Simulation summary

Compound  Symmetry  Theory  Remark  Result
InTl₂LuCl₆  R3  PET-OMat-S (machine-learned potential)  -  cell volume (hexagonal axes) 1038 Å³; number of atoms in the cell 30
Co₂Fe₉ReLa  Imm2  PBE  -  cell volume V 345.3 Å³; number of atoms in the cell 26
γ′-gallium monoselenide  -  rev-vdW-DF2  -  unit cell volume (hexagonal axes, Z = 6) 300.0 Å³; volume per atom 25.00 Å³
Cu₂GeS₂Te  Cm  r2SCAN+SOC  -  cell volume (Z = 2) 250.4 Å³
CuCsS₂  Cmcm  PBEsol  -  conventional cell volume (16 atoms) 544.8 Å³
GaAl₄As₅  I4̄  PBEsol  -  cell volume 457.7 Å³; number of formula units Z 2; volume per atom 22.89 Å³
Ga₂Ca₃As₄  C2/c  PBEsol  -  cell volume V 852.3 Å³; number of atoms in the cell 36
indium monoantimonide  R3̄m  r2SCAN+rVV10  -  unit cell volume (hexagonal axes) 1679 Å³; number of atoms in the cell 48; volume per atom 34.98 Å³
antiperovskite Sc₃BIn  Pm3̄m  PBEsol  -  cell volume 99.45 Å³; number of atoms in the cell 5; volume per atom 19.89 Å³
MoMnIrGe  F-43m  PBEsol  doubtful  unit cell volume (Z = 4) 218.6 Å³
NaGeP  R3m  PET-OMAD-S (machine-learned potential)  -  unit-cell volume (hexagonal axes, Z = 3) 192.7 Å³; volume per atom 21.41 Å³
Mg4GeS5  I4  PBEsol  -  cell volume (20 atoms) 357.3 Å³; volume per atom 17.86 Å³
In₂Sc₃Te₆  C2/m  r2SCAN  -  conventional cell volume 693.5 Å³; number of formula units Z 2; volume per atom 31.52 Å³
Zr2AuCu  Pmm2  PBEsol  -  unit cell volume (4 atoms) 72.06 Å³
GaAlIn₄Zr₆  I4/mmm  TM  -  conventional cell volume (24 atoms) 493.3 Å³; volume per atom 20.55 Å³
ZnNiGe  P4/mbm  r2SCAN  -  cell volume V 170.3 Å³; number of atoms in the cell 12
ordered CaCuAs₀.₅Sb₀.₅  Pmma  PET-OMAD-S (machine-learned potential)  -  cell volume V (12 atoms) 251.6 Å³
CrMnSb2  Pnnm  PBEsol  -  volume of the unit cell (8 atoms) 151.8 Å³
TiWHfN₃  P3̄m1  PBEsol  -  unit cell volume (12 atoms) 122.5 Å³
CdZnSi2As4  I-4  LDA  -  unit-cell volume 351.3 Å³; number of atoms in the cell 16
TiMnNaCl₇  R3  PBE  -  cell volume V (hexagonal axes, 30 atoms) 1109 Å³
VBa₂Se₃F₂  Pnma  r2SCAN  -  cell volume V (32 atoms) 793.9 Å³
Sn₃GeSi₈  P1  GFN1-xTB (tight binding)  -  unit-cell volume 290.8 Å³; number of atoms in the cell 12
LiH₂N  Cm  r2SCAN  -  unit cell volume (8 atoms) 60.74 Å³; volume per atom 7.592 Å³
Cu₃Ca₂Ra₂Tl₂O₁₀  Imm2  r2SCAN  -  volume of the unit cell (38 atoms) 554.0 Å³
In2PSb  R3m  MS0  -  cell volume (hexagonal axes, 24 atoms) 725.4 Å³
disilicon hexaiodide  Pnma  HSE06+D3  -  cell volume 1252 Å³; number of atoms in the cell 32; volume per atom 39.11 Å³
CuNb3O8  P21/c  BEEF-vdW  -  volume of the conventional unit cell 583.7 Å³; number of atoms in the cell 48; volume per atom 12.16 Å³
SnPb₂I₆  R3̄m  LDA  -  unit cell volume (hexagonal axes) 1047 Å³; number of formula units Z 3
MnFr₂I₄Cl₂  I4/mmm  r2SCAN  -  conventional cell volume 728.8 Å³; number of formula units Z 2
SrPt2As2  I4/mmm  r2SCAN  -  conventional cell volume 205.8 Å³; number of formula units Z 2
VIn₂FeO₆  Pca2₁  r2SCAN+U  -  unit cell volume 474.4 Å³; number of atoms in the cell 40